- Ag2MgGeTe4 (No. 121): r2SCAN with spin–orbit coupling (remark: The undoped crystal's own electrons and holes change the coefficient by 10 μV/K or more up to 10¹⁸ per cm³ at 300 K, up to 10¹⁹ at 600 K and up to 10²⁰ at 900 K, and the second set's often at heavier doping and lower temperature too. Those values, of which some even have their sign reversed, hang on the gap, and on giving electrons and holes the same relaxation time. r2SCAN usually makes a gap too narrow. HSE06 gives these bands a gap of 0.60 eV) undoped Seebeck coefficient (a, 300 K) -229 μV/K, undoped Seebeck coefficient (a, 600 K) -125 μV/K, undoped Seebeck coefficient (a, 900 K) -67 μV/K, undoped Seebeck coefficient (c, 300 K) -250 μV/K, undoped Seebeck coefficient (c, 600 K) -44 μV/K, undoped Seebeck coefficient (c, 900 K) 56 μV/K
- Sr4In2Ga (10-11) (No. 166), t_film = 9.5 Å: GGA-PBEsol work function 2.8 eV
- Ti4Fe7Ge6 (No. 229): r²SCAN states at the Fermi level per eV per atom of its element (Ti 3d) 0.63, states at the Fermi level per eV per atom of its element (Fe 3d) 0.72, states at the Fermi level per eV per atom of its element (Ge 4s) 0.016, states at the Fermi level per eV per atom of its element (Ge 4p) 0.14
- ordered Cu3Ta0.5Nb0.5Te4 (No. 115): r2SCAN+rVV10 shear modulus 25.1 GPa, Young's modulus 61.7 GPa, Poisson ratio 0.23, density 6.77 g/cm³, hydrostatic bulk modulus 38.2 GPa, universal anisotropy index 0.00
- HfSnS2Te2 (No. 164), neutral tin-on-hafnium antisite (SnHf), 24-site supercell: HSE06+D3(BJ) density of states within about 0.4 eV of the Fermi level 0.171 states/eV per atom
- B1 titanium carbide, uniaxial [001] strain of +0.75%: PBEsol+DMFT largest lasting moment of a d shell in the paramagnet 0.035 μB, largest instantaneous moment of a d shell 1.485 μB, mass enhancement of the quasiparticles 1.038
- Zr3CrMn8 (No. 1): r²SCAN electrons per atom (filled shells, Zr 4d) 3.3, band centre from the Fermi level (filled shells, Zr 4d) -1.83 eV, electrons per atom (filled shells, Cr 3d) 4.9, band centre from the Fermi level (filled shells, Cr 3d) -1.87 eV, electrons per atom (filled shells, Mn 3d) 5.6, band centre from the Fermi level (filled shells, Mn 3d) -2.90 eV
- ordered In0.125Ga0.875Sb (No. 216), fluorine interstitial defect (F_i): a hydrogen-like model (on r2SCAN+rVV10's band mass) (remark: a hydrogen-like estimate) defect's acceptor level, above the valence-band top 0.02 eV, defect's deepest level, from the nearer band edge 0.02 eV
- CsTlI2 (No. 160): GGA-PBEsol formation energy -1.2 eV/atom
- Na2AmCl6 (No. 136): r2SCAN+rVV10 volume 27 Å³/atom
- Sr2Cr2OSe2F2 (No. 139): HSE electronic permittivity 4.74, refractive index 2.18, birefringence 0.229, reflectance below the gap 0.137, electronic polarisability 20.9 Å³ per formula unit
- Ga4In2PSb5 (No. 156): SG4 (remark: without LO-TO splitting) highest zone-center phonon 334 cm-1
- ordered Cs0.4Na0.6H (No. 12): r2SCAN shifted to the HSE06 gap refractive index at long wavelengths 1.68, electronic permittivity 2.81, refractive index at 589 nm 1.73, birefringence at long wavelengths 0.018, birefringence at 589 nm 0.021, Abbe number 18
- CaZr(SO4)3 (R3c), Ca vacancy, in the growth that favours it most: r2SCAN with HSE06 band edges formation energy with Fermi level at valence band top (charge +2) 2.98 eV, formation energy with Fermi level at valence band top (charge 0) 4.44 eV, formation energy with Fermi level at valence band top (charge -1) 4.99 eV, formation energy with Fermi level at valence band top (charge -2) 7.80 eV
- AuGeP (R3m): r²SCAN mean Bader charge (Au) -0.18 e, mean Bader charge (Ge) 0.68 e, mean Bader charge (P) -0.50 e
- Sm2Co5Ga2 (No. 166), treated as non-magnetic: r²SCAN density 9.21 g/cm³, states at Fermi level 1.13 per eV per atom
- beta-strontium aluminate (No. 173), p-type carriers: r2SCAN with spin–orbit coupling highest power factor over relaxation time (300 K) 4.7 ×10¹⁰ W/(m K² s)
- cesium lanthanum sulfate (CsLa(SO4)2) (No. 147): r²SCAN distance to the next valence band 0.00 eV
- SrCrAmO4 (I4mm): r2SCAN+U mean Bader charge (Sr) 1.58 e, mean Bader charge (Cr) 1.84 e, mean Bader charge (Am) 2.02 e, mean Bader charge (O) -1.36 e
- Ni3AuSi6 (0001) (No. 166), terminated by Au over Si: r²SCAN work function 4.9 eV
- Pb2CdSSe2 (No. 107), neutral missing sulfur atom (VS), vs. pure elements, 30 atoms/cell: MS-B86bl (remark: doubtful: it includes the strain energy of another functional's geometry) formation energy 1.8 eV
- Al7Pt19W74 metallic glass: r²SCAN (remark: a learned potential made the glass) density 18.021 g/cm³, mean coordination 12.413, mean bond length 2.843 Å, formation energy 0.190 eV/atom
- Fe2Se3 (C2/m), at 300 K: r²SCAN lattice thermal conductivity (a) 0.78 W/(m K), lattice thermal conductivity (b) 1.2 W/(m K), lattice thermal conductivity (c) 0.83 W/(m K)
- ordered Cd0.8Zn0.2S0.2Te0.8 (No. 160), antimony on the tellurium site (SbTe) (site 1 of 4), 1 out of 16: r2SCAN+D4 (remark: doubtful: the moment doesn't fit the electron count, so bands are partly filled on this k-mesh) computed widest gap near the Fermi level 0.405 eV, computed gap between filled and empty levels 0.000 eV
- Cmcm HfGe2(010)/Fm-3m CdF2(110) stack: r2SCAN+rVV10 shortest distance across 2.16 Å, interface dipole 0.14 eV
- RaSrS2 (No. 166): r2SCAN+rVV10 shifted to the HSE06 gap refractive index at long wavelengths 2.09, electronic permittivity 4.36, refractive index at 589 nm 2.17, birefringence at long wavelengths 0.009, birefringence at 589 nm 0.014, Abbe number 17
- MoxW1−xTe2 (x = 0.75)/MoTe2 bilayer: r2SCAN+rVV10 with HSE06 band edges electron barrier from the lower sheet into the upper 0.0678 eV
- PtTe (No. 166), chromium on the platinum site (CrPt), 1 out of 14: HSE density of states within about 0.4 eV of the Fermi level 0.393 states/eV per atom, spin polarisation near the Fermi level -2.05 %, net spin moment of the cell 3.121 μB, largest spin moment on one atom 3.436 μB
- Nb8N (No. 136), titanium on the niobium site (TiNb) (14-fold site), 1 out of 32: r2SCAN+SOC density of states within about 0.4 eV of the Fermi level 0.900 states/eV per atom
- ZrCo3 (R-3m): r²SCAN states at the Fermi level per eV per atom of its element (Zr 4d) 0.70, states at the Fermi level per eV per atom of its element (Co 3d) 1.02
- LaBiV2O8 (I-4m2): r2SCAN shifted to the HSE06 gap refractive index at long wavelengths 2.13, electronic permittivity 4.56, refractive index at 589 nm 2.20, birefringence at long wavelengths 0.202, birefringence at 589 nm 0.225, Abbe number 23
- MgNi4O8 (No. 166), gap: HSE06, wavelength: 496, thickness: 200: r2SCAN+U computed Kane energy of the transition across the least direct gap 0.00 eV